Calculated properties

crystal, space group, system, theory, remark, result
AsOF3 (arsenic oxytrifluoride), "P1, No. 1", valence-band holes, r2SCAN+SOC, -, Seebeck coefficient at 600 K (doping 1e+18 per cm³) 768 μV/K; Seebeck coefficient at 600 K (doping 1e+19 per cm³) 570 μV/K; Seebeck coefficient at 600 K (doping 1e+20 per cm³) 372 μV/K; Seebeck coefficient at 600 K (doping 1e+21 per cm³) 177 μV/K
ordered Ba0.5Sr0.5CaIn, "P-3m1, No. 164", -, r2SCAN meta-GGA, -, states at the Fermi level per eV per atom of its element (Ba 5d) 0.66; states at the Fermi level per eV per atom of its element (Sr 4d) 0.47; states at the Fermi level per eV per atom of its element (Ca 3d) 0.43; states at the Fermi level per eV per atom of its element (In 5s) 0.012; states at the Fermi level per eV per atom of its element (In 5p) 1.17
powellite (calcium molybdate), -, "(001) facet, thickness t = 8.5 Å", r2SCAN meta-GGA, -, surface electron affinity 3.99 eV
Cs2LiScCl6, "R-3m, No. 166", -, r2SCAN+rVV10, -, bulk over shear modulus 1.70; longitudinal sound speed 3.63 km/s; transverse sound speed 2.09 km/s; mean sound speed 2.32 km/s; Debye temperature 230 K; minimum lattice thermal conductivity 0.48 W/(m K)
NbRuRhAu, "Pmmm, No. 47", -, r2SCAN meta-GGA, -, elastic constant (C11) 357 GPa; elastic constant (C12) 213 GPa; elastic constant (C13) 184 GPa; elastic constant (C22) 367 GPa; elastic constant (C23) 183 GPa; elastic constant (C33) 356 GPa
Ba2In2O5 (barium indate), "Ima2, No. 46", at 600 kelvin, r2SCAN meta-GGA, -, cubic forces at classical thermal displacements percent of harmonic 28; four phonon percent of heat carrying phonons scattering 14; tunnelling percent of conductivity 30
BaLa2Cr2O7, "I4/mmm, No. 139", -, r2SCAN+U, -, "electrons per atom (filled shells, Ba 5p) 5.9; band centre from the valence band top (filled shells, Ba 5p) -11.17 eV; electrons per atom (filled shells, La 5d) 1.2; band centre from the valence band top (filled shells, La 5d) -3.48 eV; electrons per atom (filled shells, La 4f) 0.2; band centre from the valence band top (filled shells, La 4f) -2.65 eV"
BaIrZnGa2, P4/mmm, -, r2SCAN meta-GGA, "metallic, and in good metals electrons carry most of the heat", bulk over shear modulus 1.93; longitudinal sound speed 4.28 km/s; transverse sound speed 2.37 km/s; mean sound speed 2.64 km/s; Debye temperature 277 K; minimum lattice thermal conductivity 0.62 W/(m K)
SrRuAl11, C2/m, -, r2SCAN meta-GGA, -, interband ε2 (0.5 eV) 112; interband ε2 (0.75 eV) 79; interband ε2 (1 eV) 63; interband ε2 (1.25 eV) 49; interband ε2 (1.5 eV) 39; interband ε2 (2 eV) 31
RbVBr3, "P63/mmc, No. 194", -, r2SCAN+U+rVV10 and HSE06, -, static dielectric constant 7.5
CsCeMo2O8, "P-3m1, No. 164", -, r2SCAN+U, -, mean Bader charge (Cs) 0.91 e; mean Bader charge (Ce) 2.28 e; mean Bader charge (Mo) 2.76 e; mean Bader charge (O) -1.09 e
trigonal TiSe2(0001) contact to monoclinic Sc2Si2O7(110), -, -, r2SCAN+rVV10 with HSE06 band edges, this method failed a lab check: a barrier's change between two metals on one substrate, electron barrier 3.34 eV; hole barrier 3.04 eV
YMnSe3, "Pnma, No. 62", -, r2SCAN meta-GGA, -, "electrons per atom (filled shells, Y 4d) 1.8; electrons per atom (filled shells, Mn 3d) 5.3; band centre from the Fermi level (filled shells, Mn 3d) -3.54 eV; electrons per atom (filled shells, Se 4p) 4.7; band centre from the Fermi level (filled shells, Se 4p) -3.33 eV"
C14H14BrNO5, P21, "F on O's site, site 2a at 0.46 0.91 0.18", r2SCAN+rVV10 with HSE06 band edges, -, zero phonon line (electron capture at charge +1) 2.47 eV; relaxation energy (electron capture at charge +1) 0.66 eV; mean phonon energy (electron capture at charge +1) 133 meV; classical barrier to nonradiative capture (electron capture at charge +1) 1.24 eV; emission peak if radiative (electron capture at charge +1) 1.81 eV; emission width at 300 K (electron capture at charge +1) 0.70 eV
Ag2CuPdF6, "P21/c, No. 14", -, r2SCAN shifted to the HSE06 gap, -, refractive index at long wavelengths 1.83; electronic permittivity 3.37; refractive index at 589 nm 1.90; birefringence at long wavelengths 0.036; birefringence at 589 nm 0.044; Abbe number 14
Pb4SnS4Se, "R-3m, No. 166", "+2% biaxial strain parallel to (0001), zero out-of-plane strain", PET-MAD-S 1.6 (machine-learned potential), -, lowest optical phonon at the zone centre (negative if imaginary) -53.09 cm⁻¹
TbY3Au2As4, "P63/mmc, No. 194", neutral Tb monovacancy (V_{Tb}), r2SCAN meta-GGA, 4f moments left out, change of the net moment by a vacancy 0.00 μB
SmOF, R-3m, -, r2SCAN meta-GGA, -, "share of the positive part of the expansion at 300 K that modes with a negative Grüneisen parameter cancel, by r2SCAN 0.00 %; mean linear thermal expansion at 300 K in the full quasi-harmonic approximation by r2SCAN 11.9 10⁻⁶/K; highest thermal expansion in any direction at 300 K by r2SCAN 14.1 10⁻⁶/K; lowest thermal expansion in any direction at 300 K by r2SCAN 9.7 10⁻⁶/K; spread of the thermal expansion among the three axes at 300 K by r2SCAN 4.4 10⁻⁶/K"
Ti2NbGa2, "P4/mbm, No. 127", -, PET-OMat-S (machine-learned potential), -, lowest optical phonon at the zone centre (negative if imaginary) 100.8 cm⁻¹
L10 CoNi, -, -, r2SCAN meta-GGA, -, mean phonon frequency (Co) 211 cm-1; mean phonon frequency (Ni) 211 cm-1
AuSb2Se, "Pmmm, No. 47", -, r2SCAN meta-GGA, -, absorption of a small sphere in water (400 to 700 nm) 9.0 μm²/μm³; absorption of a small sphere in water (700 to 1350 nm) 2.7 μm²/μm³
"junction between Al0.3125Ga0.6875As0.5625P0.4375 and InxAl1−xP (x = 0.25), strained to In0.25Al0.75P (110)", -, -, HSE06+SOC, -, electron barrier from the first layer into the second -0.363 eV; hole barrier from the first layer into the second 0.546 eV; calculated first layer's gap 2.02 eV; calculated second layer's gap 2.21 eV
Sc5Mo2C7, "Cmmm, No. 65", -, r2SCAN meta-GGA, -, permittivity at 633 nm (ε1) 9.6; permittivity at 633 nm (ε2) 14
Ba6SeS5, "C2/m, No. 12", at 600 kelvin, r2SCAN+rVV10, -, frequency below which heat is carried (50%) 34 cm-1; frequency below which heat is carried (90%) 80 cm-1